First-principles data

Compound & Space group & Theory & Remark & Result \\
\hline
ordered ZrSi$_{0.5}$Ge$_{0.5}$ & #71 & PET-OMAD-S (machine-learned potential) & - & volume of the conventional unit cell (8 atoms) 144.4 Å³ \\
Ru2CoAgAl6 & Amm2 & GGA-PBEsol & - & volume of the unit cell (Z = 2) 273.8 Å³ \\
C$_{16}$H$_{12}$N$_2$O$_8$ & #2 & r2SCAN+rVV10 & - & volume of the unit cell (Z = 2) 716.7 Å³ \\
Mo$_2$W & #69 & PET-OMAD-S (machine-learned potential) & - & unit cell volume (12 atoms) 185.6 Å³; volume per atom 15.47 Å³ \\
GaPtSi & #216 & LDA & - & volume of the unit cell (12 atoms) 194.5 Å³ \\
fcc Ir & Fm-3m & LAK & - & cell volume V (4 atoms) 58.54 Å³ \\
antiperovskite OSnSr$_3$ & - & LDA & - & unit-cell volume (5 atoms) 127.6 Å³ \\
α′-Ag$_3$In & #221 & RPBE & - & unit-cell volume (Z = 1) 78.78 Å³ \\
CoAu3 & Pm-3m & SevenNet-0 (machine-learned potential) & not the ground state & unit-cell volume 66.59 Å³; number of formula units Z 1; volume per atom 16.65 Å³ \\
GePt & #119 & PET-OMAD-S (machine-learned potential) & - & unit cell volume 66.60 Å³; number of atoms in the cell 4; volume per atom 16.65 Å³ \\
InSn & P63/mmc & GGA-PBE & - & unit cell volume 119.6 Å³; number of formula units Z 2 \\
MnO$_5$Re & #82 & r²SCAN & - & unit cell volume (Z = 8) 760.5 Å³ \\
K2ZnAt4O12·2H2O & C2 & r²SCAN & - & unit cell volume 663.5 Å³; number of atoms in the cell 50 \\
BaSe2 & C2/c & GGA-PBE & - & cell volume 406.8 Å³; number of formula units Z 4 \\
AsBrZn$_2$ & #160 & r2SCAN+D4+SOC & - & conventional cell volume (hexagonal axes) 300.2 Å³; number of formula units Z 3 \\
Ag$_4$AlSr$_5$ & #123 & SevenNet-l3i5 (machine-learned potential) & - & unit-cell volume (Z = 1) 313.6 Å³ \\
La4FeSb2Se10 & Pbcm & r2SCAN0 & - & unit-cell volume (Z = 4) 1749 Å³; volume per atom 25.72 Å³ \\
Co2FeGa & Fm-3m & HSE06 & - & unit-cell volume (16 atoms) 193.8 Å³; volume per atom 12.11 Å³ \\
MgNY$_3$ & #221 & GGA-PBEsol & - & conventional cell volume 112.2 Å³; number of formula units Z 1; volume per atom 22.44 Å³ \\
Br$_2$Ce & #194 & r2SCAN+rVV10 & - & volume of the conventional unit cell (6 atoms) 197.4 Å³ \\
Ag$_2$BaSe$_4$Sn & #13 & r²SCAN & - & cell volume V 506.7 Å³; number of formula units Z 2 \\
InPt$_2$Sc & #119 & r²SCAN & - & unit cell volume (8 atoms) 139.0 Å³ \\
OZn & - & GGA-PBEsol & - & unit cell volume 47.16 Å³; number of atoms in the cell 4; volume per atom 11.79 Å³ \\
O$_3$SrTa & #140 & SevenNet-0 (machine-learned potential) & - & volume of the conventional unit cell (Z = 4) 269.2 Å³; volume per atom 13.46 Å³ \\